DFT results

When ScNiSi3 [Cmmm] is calculated with DFT (r2SCAN), the phonon energy at 50% accumulation of the 77 K electrical resistivity is 20 meV.
When Mg3PtAu2 [P4/mmm] is calculated with DFT (r2SCAN), the phonon energy at 50% accumulation of the 77 K electrical resistivity is 7.1 meV.